Simulation summary

Fe2Cr3Se8 (R3m, rhombohedral) | optB88-vdW | DOS within ~0.4 eV of EF: 0.648 states/eV per atom | spin polarisation in the vicinity of the Fermi level: 4.29 % | max. atomic spin moment ms: 3.183 μ_B
BiAsTe (Pnma, orthorhombic), on the lattice of BiAsSe | HSE06 | DOS within ~0.4 eV of EF: 0.087 states/eV per atom